Calculated properties

1. CeFeI6 (space group P-31m): HSE06 sizes of the largest moments within atomic spheres (Fe) 3.67 μB
2. MgO₄Ti₂ (space group Imma, no. 74): HSE06 sizes of the largest moments within atomic spheres (Ti) 0.68 μB
3. AgBr₂Se₆ (space group P1̄, no. 2): HSE06 sizes of the largest moments within atomic spheres (Ag) 0.24 μB, sizes of the largest moments within atomic spheres (Br) 0.11 μB, sizes of the largest moments within atomic spheres (Se) 0.10 μB
4. Au₃BiPd₁₂ (space group P4/mmm, no. 123): HSE06 sizes of the largest moments within atomic spheres (Pd) 0.42 μB
5. BaBi₇O₂₄Ti₆ (space group P1, no. 1): HSE06 sizes of the largest moments within atomic spheres (O) 0.26 μB
6. Br₆CrK₃ (space group P2₁/c, no. 14): HSE06 sizes of the largest moments within atomic spheres (Cr) 2.93 μB
7. AcCeK₂O₄ (space group P2/m, no. 10): HSE06 sizes of the largest moments within atomic spheres (Ce) 0.94 μB
8. BaCu3Ti4O12 (space group Im-3): HSE06 sizes of the largest moments within atomic spheres (Cu) 0.74 μB
9. Ag4OF2 (space group C2/m): HSE06 sizes of the largest moments within atomic spheres (O) 0.27 μB
10. NiI3 (space group R-3): HSE06 sizes of the largest moments within atomic spheres (Ni) 1.44 μB
11. Cl₆Mn₂V (space group C2/m, no. 12): HSE06 sizes of the largest moments within atomic spheres (Mn) 4.50 μB, sizes of the largest moments within atomic spheres (V) 2.50 μB
12. Br₈Fe₂MnTl (space group Cm, no. 8): HSE06 sizes of the largest moments within atomic spheres (Mn) 4.47 μB, sizes of the largest moments within atomic spheres (Fe) 3.90 μB, sizes of the largest moments within atomic spheres (Br) 0.16 μB